Calculated properties

r2SCAN with HSE06 band edges predicts that an As vacancy (V_As) in Ga₅As₃S₃ (space group Pmm2) (Wyckoff 1c, x = 0.5, y = 0, z = 0.26, in the chemical potential limit that most favors the defect) (remark: further charges may be stable) has a formation energy with Fermi level at valence band top (charge -3) of 5.97 eV.